Computed values

Sn5GeAs4 (space group P3m1) by r2SCAN => ρ 5.42 g/cm³, atomization energy per atom 3.19 eV/atom, total density of states (TDOS) at EF 0.01 per eV per atom
AsF5 (space group I4/m, No. 87) by r2SCAN+rVV10 => ρ 3.87 g/cm³, energy above the convex hull of competing phases 25 meV per atom, atomization energy per atom 3.47 eV/atom
InSnBr3 (space group R3c, No. 161) by r2SCAN+rVV10 => ρ 4.65 g/cm³, energy above the convex hull of competing phases 48 meV per atom, atomization energy per atom 2.87 eV/atom
Ba2InO3F (space group P4/nmm) by r2SCAN+rVV10 => ρ 6.32 g/cm³, energy above the convex hull of competing phases -24 meV per atom, atomization energy per atom 5.24 eV/atom
Na3SbO3 (space group I-43m, No. 217) by r2SCAN => ρ 3.74 g/cm³, energy above the convex hull of competing phases -51 meV per atom, atomization energy per atom 3.74 eV/atom
Li3MnN2 (space group I-42d, No. 122) by r2SCAN => ρ 3.13 g/cm³, energy above the convex hull of competing phases 79 meV per atom, atomization energy per atom 3.49 eV/atom; vs experiment: Li3MnN2 (cubic, CaF2-type superstructure): density = 3.07 g/cm³ (X-ray diffraction)
Ta3B4 (space group Immm, No. 71) by r2SCAN => ρ 13.49 g/cm³, energy above the convex hull of competing phases -6 meV per atom, atomization energy per atom 7.77 eV/atom, total density of states (TDOS) at EF 0.24 per eV per atom; vs experiment: density = 13.6 g/cm³ (given as specific gravity)
K4BeBi2 (space group R-3m, No. 166) by r2SCAN+rVV10 => ρ 3.34 g/cm³, energy above the convex hull of competing phases 42 meV per atom, atomization energy per atom 2.19 eV/atom
AgAl2Cl7 (space group C2, No. 5) by r2SCAN+rVV10 => ρ 2.42 g/cm³, energy above the convex hull of competing phases 55 meV per atom, atomization energy per atom 3.55 eV/atom
Ni5Zn7 (space group Pmmm, No. 47) by r2SCAN => ρ 8.72 g/cm³, energy above the convex hull of competing phases 33 meV per atom, atomization energy per atom 3.00 eV/atom, total density of states (TDOS) at EF 0.49 per eV per atom
Hg2SnCl6 (space group C2/m, No. 12) by r2SCAN+rVV10 => ρ 4.64 g/cm³, atomization energy per atom 2.40 eV/atom
CsTl2Bi3Te6 (space group P-3m1, No. 164) by r2SCAN+rVV10 => ρ 7.32 g/cm³, energy above the convex hull of competing phases 1 meV per atom, atomization energy per atom 2.82 eV/atom
Y6Rh2Sn (space group Immm, No. 71), non-spin-polarized by r2SCAN => ρ 6.01 g/cm³, atomization energy per atom 4.99 eV/atom, total density of states (TDOS) at EF 0.659 per eV per atom
SrLaVO4 (space group I4mm, No. 107) by r2SCAN+U => ρ 5.98 g/cm³, energy above the convex hull of competing phases -16 meV per atom
MnPtO4 (space group I41md, No. 109) by r2SCAN => ρ 8.66 g/cm³, energy above the convex hull of competing phases 20 meV per atom, atomization energy per atom 4.68 eV/atom
CsLaS2 (space group P63/mmc) by r2SCAN+rVV10 => ρ 4.30 g/cm³, energy above the convex hull of competing phases 46 meV per atom, atomization energy per atom 4.93 eV/atom
CoRhBe2 (space group Fm-3m, No. 225) by PBEsol => ρ 7.86 g/cm³, total density of states (TDOS) at EF 0.76 per eV per atom
Lu5Ni13 (space group R-3m) by PBE => ρ 10.57 g/cm³, energy above the convex hull of competing phases 3 meV per atom, atomization energy per atom 5.04 eV/atom, total density of states (TDOS) at EF 1.06 per eV per atom
Li2AgAl (space group Fm-3m, No. 225) by r2SCAN => ρ 4.09 g/cm³, energy above the convex hull of competing phases 110 meV per atom, atomization energy per atom 2.52 eV/atom, total density of states (TDOS) at EF 0.28 per eV per atom
Cs3BO3 (space group P63/m) by r2SCAN+rVV10 => ρ 4.73 g/cm³, atomization energy per atom 4.53 eV/atom
LiAuTe4 (space group P2/c, No. 13) by r2SCAN+rVV10 => ρ 6.85 g/cm³, energy above the convex hull of competing phases 27 meV per atom, atomization energy per atom 2.88 eV/atom
Li2ScAl (space group I4/mmm) by r2SCAN => ρ 2.07 g/cm³, energy above the convex hull of competing phases 192 meV per atom, atomization energy per atom 2.74 eV/atom, total density of states (TDOS) at EF 0.53 per eV per atom
AuICl (space group Ibam, No. 72) by r2SCAN+rVV10 => ρ 6.63 g/cm³, atomization energy per atom 2.42 eV/atom
Cs2TiO3 (space group Cmcm, No. 63) by r2SCAN => ρ 4.28 g/cm³, energy above the convex hull of competing phases 13 meV per atom, atomization energy per atom 5.03 eV/atom
Sr2OsO6 (space group Fm-3m, No. 225) by PBE => ρ 6.06 g/cm³, energy above the convex hull of competing phases 41 meV per atom, atomization energy per atom 5.21 eV/atom
KCuMnS2 (space group Imma, No. 74) by PBE => ρ 3.63 g/cm³, energy above the convex hull of competing phases 23 meV per atom, atomization energy per atom 3.64 eV/atom
NaAlI4 (space group I-4, No. 82) by r2SCAN+rVV10 => ρ 3.55 g/cm³, energy above the convex hull of competing phases 41 meV per atom, atomization energy per atom 2.76 eV/atom
Mg3PN (space group R-3c) by r2SCAN+rVV10 => ρ 2.75 g/cm³, energy above the convex hull of competing phases -30 meV per atom, atomization energy per atom 3.68 eV/atom
Ra3(PO4)2 (space group R-3m) by r2SCAN => ρ 6.99 g/cm³, energy above the convex hull of competing phases -154 meV per atom, atomization energy per atom 5.68 eV/atom
zincblende AlP by r2SCAN => ρ 2.34 g/cm³, energy above the convex hull of competing phases -587 meV per atom, atomization energy per atom 4.23 eV/atom; vs experiment: density = 2.38 g/cm³ (zincblende), cohesive energy = 186.85 kcal/mol, or 4.0513 eV per atom (sphalerite, heat of atomization from formation and evaporation heats)
CaTiN2 (space group P4/nmm) by r2SCAN => ρ 3.58 g/cm³, atomization energy per atom 5.73 eV/atom
Nb4NiSi (space group P4/mcc, No. 124) by r2SCAN => ρ 7.96 g/cm³, atomization energy per atom 6.24 eV/atom, total density of states (TDOS) at EF 0.86 per eV per atom